We ran r2SCAN+D3(BJ) on C5H8F4N2O in C2/c (remark: doubtful) and found that its orientationally averaged effective hole mass (harmonic average) is 8.216 m₀.

We ran r2SCAN on lithium lutetium arsenide (Li3LuAs2) in P-3m1 and found that its orientationally averaged effective hole mass (harmonic average) is 0.274 m₀.

We ran mTASK on RbAlSe2O8 in P-3m1 (at 8 GPa) (remark: doubtful) and found that its orientationally averaged effective hole mass (harmonic average) is 3.179 m₀.

We ran r2SCAN+D3(BJ) on C4H4N8 in P2_1/c (at 4 gigapascals) (remark: doubtful) and found that its orientationally averaged effective hole mass (harmonic average) is 2.223 m₀.

When scheelite-type SrMoO4 in I41/a is calculated with r2SCAN, the orientationally averaged effective hole mass (harmonic average) is 2.477 m₀.

We ran AK13 on cristobalite-type GeO2 in P4_12_12 (under biaxial strain of +2.4% in the (100) plane) and found that its orientationally averaged effective hole mass (harmonic average) is 3.612 m₀.

We ran rVV10 on aluminum gallium telluride (AlGaTe2) in Cm (under biaxial strain of -1.5% in the (001) plane) and found that its orientationally averaged effective hole mass (harmonic average) is 0.214 m₀, its energy difference ΔE with respect to the unstrained lattice is 3.507 meV atom⁻¹ and its half-trace of the in-plane stress tensor (compression negative) is -1.203 GPa.

We ran r2SCAN on pre-perovskite PbTiO3 in I4/m (at 5 gigapascals) and found that its orientationally averaged effective hole mass (harmonic average) is 1.056 m₀.

When Mg2Hg4Se5Te in P3m1 is calculated with MGGAC (remark: doubtful: the gap is so narrow that the bands may be inverted), the orientationally averaged effective hole mass (harmonic average) is 0.264 m₀.

When Be2SnZn2S5 in Imm2 is calculated with MGGAC, the orientationally averaged effective hole mass (harmonic average) is 0.634 m₀.

When sodium thallium indium chloride (NaTlIn2Cl4) in P2/m is calculated with PBEsol (remark: doubtful), the orientationally averaged effective hole mass (harmonic average) is 0.317 m₀.

We ran HISS+SOC on RbCa2O6At in R-3 (remark: doubtful) and found that its orientationally averaged effective hole mass (harmonic average) is 2.528 m₀.

When SrCa2O3 in P-3m1 is calculated with LDA, the orientationally averaged effective hole mass (harmonic average) is 0.792 m₀.

When Sr3GeO in Imma is calculated with r2SCAN, the orientationally averaged effective hole mass (harmonic average) is 0.131 m₀.

We ran LDA on KGaGeO4 in C2 (remark: doubtful) and found that its orientationally averaged effective hole mass (harmonic average) is 4.891 m₀.

We ran r2SCAN on MgGe2O3 in C2/m and found that its orientationally averaged effective hole mass (harmonic average) is 1.824 m₀ and its median energy of optical transitions is 6.110 eV.

We ran PBEsol on SrCa3Zn2N2As2 in Pm and found that its orientationally averaged effective hole mass (harmonic average) is 0.197 m₀ and its median energy of optical transitions is 3.580 eV.

We ran optB86b-vdW on C3H20N4O10 in Fmm2 (at 4 gigapascals) (remark: doubtful) and found that its orientationally averaged effective hole mass (harmonic average) is 4.956 m₀.

We ran HSE06 on SrZrO2Te in P4mm (remark: doubtful) and found that its orientationally averaged effective hole mass (harmonic average) is 0.744 m₀.

When BaInO6I in P312 is calculated with PBEsol (remark: doubtful), the orientationally averaged effective hole mass (harmonic average) is 5.424 m₀.

We ran LDA on C3H6N8 in P-1 (remark: doubtful) and found that its orientationally averaged effective hole mass (harmonic average) is 2.837 m₀.

When In5Ga3Se8 in Pm is calculated with SCAN, the orientationally averaged effective hole mass (harmonic average) is 0.483 m₀.

We ran r2SCAN+D3(BJ) on lutetium sulfide (Lu2S3) in R-3m and found that its orientationally averaged effective hole mass (harmonic average) is 0.781 m₀.

When SrMg2AsP in P3m1 ((1,1) superlattice) is calculated with PBEsol, the orientationally averaged effective hole mass (harmonic average) is 0.287 m₀, the G_Hill is 39.97 GPa, the isotropic Young's modulus in the Voigt–Reuss–Hill (VRH) scheme is 96.26 GPa, the maximum zone-centre phonon frequency ω_max of the modelled cell is 293.5 1/cm, the Hill-averaged Poisson ratio is 0.204 and the longitudinal wave speed cL in a polycrystal is 5.627 km s⁻¹.